DFT results

cubic InCoZrMg (F4̄3m) by SevenNet-0 (machine-learned potential) => volume of the unit cell 283.9 Å³, number of formula units Z 4, volume per atom 17.74 Å³